Computed values

Q: What does r²SCAN shifted to the HSE06 gap give for rhombohedral Zn3GaRhO6 (R3m)?
A: The refractive index at 589 nm (across c) is 2.23 and the refractive index at 589 nm (along c) is 2.08.

Task: estimate the r²SCAN shifted to the HSE06 gap result for monoclinic BiZnF5 (C2/c).
Answer: refractive index at 589 nm (at 4° from c) 1.62, refractive index at 589 nm (nearly perpendicular to the bc plane) 1.64 and refractive index at 589 nm (along b) 1.64